When PbSnTe4 in P-3m1 is calculated with r2SCAN+rVV10, the unit cell volume is 393.7 Å³ and the number of formula units Z is 2.
When CdHfF6 in Fm-3m is calculated with PBEsol, the unit cell volume (32 atoms) is 598.9 Å³.
We ran r²SCAN on Rh4IrIn5 in P4/mmm and found that its unit cell volume (Z = 1) is 165.1 Å³.
When hexagonal TaSi2 is calculated with r²SCAN, the unit cell volume (9 atoms) is 129.7 Å³.
We ran r2SCAN+rVV10 on CaBi2O6 in P-31m and found that its unit cell volume is 130.6 Å³ and its number of atoms in the cell is 9.
We ran PET-OMat-S (machine-learned potential) on Ti2NiAl9 in P-1 and found that its unit cell volume is 187.7 Å³ and its number of atoms in the cell is 12.
We ran LDA on KBaBiI6 in P312 and found that its unit cell volume is 410.4 Å³ and its number of atoms in the cell is 9.
We ran PET-OMAD-S (machine-learned potential) on Ta2NbN3 in P-6m2 and found that its unit cell volume is 63.89 Å³ and its number of atoms in the cell is 6.
When TiSn2S4Se2 in Cm is calculated with r2SCAN+rVV10, the unit cell volume is 416.6 Å³, the number of atoms in the cell is 18 and the volume per atom is 23.14 Å³.
When Au5HCl4 in I4/mmm is calculated with LDA (remark: doubtful: it relaxed to a cell whose proportions differ from the given one's by over 8%), the unit cell volume (Z = 2) is 415.7 Å³ and the volume per atom is 20.78 Å³.
We ran r2SCAN+rVV10 on NaErP2S6 in P-1 and found that its unit cell volume is 435.2 Å³ and its number of formula units Z is 2.
When Al5NAs4 in Imm2 is calculated with PET-OMat-S (machine-learned potential), the unit cell volume (20 atoms) is 404.9 Å³ and the volume per atom is 20.24 Å³.
We ran r2SCAN+SOC on Ta3AgAu in I4mm and found that its unit cell volume is 174.8 Å³, its number of formula units Z is 2 and its volume per atom is 17.48 Å³.
When YInGaN3 in Imm2 is calculated with PET-OMat-S (machine-learned potential), the unit cell volume (12 atoms) is 151.7 Å³.
When Rb2CaBrClI2 in Immm is calculated with r2SCAN+D3(BJ), the unit cell volume (14 atoms) is 550.9 Å³.
We ran PBEsol on La3Rh4Ge4 in I4/mmm and found that its unit cell volume is 435.6 Å³, its number of formula units Z is 2 and its volume per atom is 19.80 Å³.